Simulation summary

According to BLYP, Sn3Ge12Pb (space group P3m1) has a cell volume (16 atoms) of 475.1 Å³.
According to GFN1-xTB (tight binding), Al5PAs4 (space group Imm2) has a cell volume of 431.5 Å³ and a number of formula units Z of 2.